Calculated properties

InAlGa₂P₃As (Pm) was studied in GFN1-xTB (tight binding), where its volume of the unit cell (8 atoms) equals 184.3 Å³.

cubic ceria was studied in SevenNet-l3i5 (machine-learned potential), where its cell volume (12 atoms) equals 163.2 Å³.

Within r²SCAN+U, Ni₃Fe₄(PO₄)₆ (P1̄) is found to have a unit cell volume (37 atoms) of 404.0 Å³.

WSTe (P6̄m2) was studied in r²SCAN+D3(BJ), where its volume of the conventional unit cell equals 128.2 Å³ and its number of formula units Z equals 2.

Li₂Al(CO₃)(PO₄) (P2₁/m) was studied in r2SCAN, where its cell volume equals 251.3 Å³ and its number of atoms in the cell equals 24.

Within r²SCAN+D3(BJ), SbGaSeTe₂ (R3m) is found to have a cell volume (hexagonal axes) of 421.6 Å³ and a number of atoms in the cell of 15.

Within r2SCAN, SrInON (P6₃mc) is found to have a cell volume V (Z = 2) of 134.5 Å³ and a volume per atom of 16.81 Å³.

fluorite-type PtGa₂ was studied in PET-MAD-S 1.6 (machine-learned potential), where its conventional cell volume (12 atoms) equals 210.5 Å³.

Within r²SCAN+rVV10, V₅Ni (P2/m) is found to have a unit cell volume of 75.64 Å³ and a number of atoms in the cell of 6.

NaLi2MoO4 (I-42m) was studied in PET-OMat-S (machine-learned potential) (remark: doubtful: it relaxed to a cell whose proportions differ from the given one's by over 8%), where its volume of the unit cell (Z = 2) equals 202.2 Å³ and its volume per atom equals 12.63 Å³.

Within r2SCAN, TiO2 (P-31m) is found to have a cell volume (9 atoms) of 91.62 Å³ and a volume per atom of 10.18 Å³.

Mg4ScPS4 (I4/m) was studied in r2SCAN, where its unit cell volume equals 361.8 Å³, its number of formula units Z equals 2 and its volume per atom equals 18.09 Å³.